First-principles data

Compound & Space group & Functional & Result \\
\hline
monoclinic Al5As5InP & #8 & PBEsol & cell volume V 558.2 Å³; number of formula units Z 2; volume per atom 23.26 Å³ \\
tetragonal Ag2I4Te & #87 & r2SCAN & unit cell volume 521.9 Å³; number of formula units Z 2; volume per atom 37.28 Å³ \\
HfRuSi & P-6m2 & PBEsol & volume of the unit cell (3 atoms) 47.01 Å³ \\
trigonal CaF6InV & #149 & r2SCAN & conventional cell volume (Z = 1) 158.4 Å³; volume per atom 17.60 Å³ \\
rhombohedral NaRhS2 & #160 & r2SCAN & volume of the unit cell (hexagonal axes, 12 atoms) 215.3 Å³; volume per atom 17.94 Å³ \\
hexagonal MoNi & #187 & PET-OMat-S (machine-learned potential) & cell volume V (Z = 1) 26.83 Å³ \\
orthorhombic Hf3O8Sn & #71 & r2SCAN & unit cell volume 299.2 Å³; number of formula units Z 2; volume per atom 12.47 Å³ \\
cubic BiNi4Pb3Zr4 & #215 & r2SCAN & volume of the conventional unit cell 238.7 Å³; number of atoms in the cell 12 \\